First-principles data

crystal & symmetry & case & method & result \\
\hline
MgZn2O3 & P3m1 & +0.5% uniaxial strain along [0001] & SevenNet-0 (machine-learned potential) & ΔE vs. the undeformed cell 0.163 meV/atom; axial stress under uniaxial loading (tensile positive) 0.845 GPa \\
BiInLi2Te4 & I-42m, no. 121 & - & r2SCAN+rVV10 & static dielectric constant ε0 18.5 \\